crystal	space group	functional	remark	total magnetic moment [μB/formula unit]
rhombohedral Cr2MnNiO6	No. 146	r²SCAN	-	7.0
tetragonal Ir2LuGeSi	No. 129	GGA-PBE	-	0.00
Rb2SnGeF6	Pm	rev-vdW-DF2	-	0.00
BaCN2	R-3m	HSE	-	0.00
HfCu4Al8	I4/mmm	r²SCAN	-	0.00
orthorhombic Al2Fe3Si4	No. 63	BLYP	-	0.00
Ni6FeSb	Cmmm	GGA-PBEsol	another spin order may be lower	4.02
orthorhombic Nb3N	No. 62	r²SCAN	-	0.00
Mg2MoInO6	R3	SCAN	another spin order may be lower	1.0
rhombohedral Ta2B2C	No. 166	r²SCAN	-	0.00
Mn2SSe	P3m1	GGA-PBEsol	not the ground state	9.86
tetragonal Ni4ScGe2	No. 136	GGA-PBE	-	0.00
FeCo2AuN	P4/mmm	r²SCAN	-	6.08
hexagonal MnCsBr3	No. 194	HISS	not the ground state	5.0
orthorhombic AlZnON	No. 29	HSE	-	0.00
monoclinic Co2Cu2Ni3	No. 12	DFT-LDA	another spin order may be lower	4.61
BaCaRh4P4	P4/mmm	r²SCAN	-	0.00
orthorhombic AlTl2CuP2	No. 72	r2SCAN+rVV10	-	0.00
monoclinic IrInCoS4	No. 11	r2SCAN+rVV10	-	0.00
Ag2NiO2F	P-3m1	r²SCAN	another spin order may be lower	0.99
T-phase FeBiO3	-	r²SCAN	not the ground state	5.0
tetragonal NiFeO2	No. 123	GGA-PBE	another spin order may be lower	6.01
trigonal RhBiTeO6	No. 163	r²SCAN	-	0.00
monoclinic MnCuO3F	No. 12	r2SCAN+U	-	3.0
RbSrBO3	P63/mmc	r²SCAN	-	0.00
hexagonal PtRb	No. 194	GGA-PBE	-	0.00
trigonal Mg3Te2S	No. 156	r2SCAN+rVV10	-	0.00
CoAl4	R-3m	r2SCAN+rVV10	another spin order may be lower	0.92
Ni4Mn5F18	P42/mnm	r2SCAN+U	-	0.00
monoclinic Cr11NiS16	No. 12	r²SCAN	-	10.00
magnesiochromite (Cr2MgO4)	-	MS2	in its own antiferromagnetic order	0.00
trigonal Sn6Au2Ni	No. 164	r²SCAN	-	0.00